Task: estimate the r2SCAN meta-GGA result for tetragonal barium hafnium nitride BaHfN2 [No. 129].
Answer: field gradient Vzz (Ba) 10.3 ×10²¹ V/m², field gradient's asymmetry (Ba) 0.00, quadrupole coupling size (Ba) 58.9 MHz, highest NQR line (Ba) 29.4 MHz, field gradient Vzz (Hf) 7.12 ×10²¹ V/m² and field gradient's asymmetry (Hf) 0.00